Computed values

formula & symmetry & system & theory & remark & formation energy with Fermi level in mid gap [eV] \\
\hline
AlScTeO$_6$ & P$\bar{3}$1c, no. 163 & N-on-O substitution (NO), in the growth that favours it most & r2SCAN with HSE06 band edges & - & 4.20 \\
Mg$_3$SeS$_2$ & Immm, no. 71 & interstitial Mg (Mg$_{i}$), in the growth that favours it most & r2SCAN with HSE06 band edges & further charges may be stable & 1.68 \\
MgAg$_2$SiS$_4$ & I$\bar{4}$, no. 82 & Li-on-Mg substitution (LiMg), in the growth that favours it most & r2SCAN with HSE06 band edges & - & -0.34 \\
4H-SiC & P63mc & Pb on C's site, site 2b at 1/3 2/3 0.44, in the growth that favours it most & r2SCAN with HSE06 band edges & - & 9.24 \\